Simulation summary

MgScTe₂ in R3̄m / r2SCAN / total spin moment 0.00 μB/formula unit
Mo3S4 in R-3 / r2SCAN / total spin moment 0.00 μB/formula unit
Ba2Sc8Ir5Cu3 in I4/mmm / r2SCAN / total spin moment 0.00 μB/formula unit
Sc₃SiC₄ in Immm / r2SCAN / total spin moment 0.00 μB/formula unit
Ni₂IrSe₄ in Imma / r2SCAN / total spin moment 0.12 μB/formula unit
Li₂ZnSnS₄ in Pmn2₁ / r²SCAN+rVV10 / total spin moment 0.00 μB/formula unit
In₃C₂ in P4/mmm / r2SCAN / total spin moment 0.00 μB/formula unit
Cs₄NiO₂Br₃ in P1̄ / r²SCAN+U (remark: the magnetic order is undecided) / total spin moment 1.0 μB/formula unit
K₂NpPuTe₄ in P2/m / r²SCAN+rVV10 / total spin moment 9.00 μB/formula unit
Ca4PdSe3 in R-3m / r²SCAN+rVV10 / total spin moment 0.00 μB/formula unit
Pd₂CuCd in P4/mmm / r2SCAN / total spin moment 0.00 μB/formula unit
MoBi2 in I4/mcm / r2SCAN / total spin moment 0.00 μB/formula unit
Ta3SiN in Cmcm / r2SCAN / total spin moment 0.00 μB/formula unit
FeCo₆Pt₇ in P4/mmm / vdW-DF-cx (remark: another spin order may be lower) / total spin moment 16.87 μB/formula unit
ScHfSi2 in Amm2 / r2SCAN / total spin moment 0.00 μB/formula unit
Mn₂VCl₆ in P3̄1m / PBE / total spin moment 7.00 μB/formula unit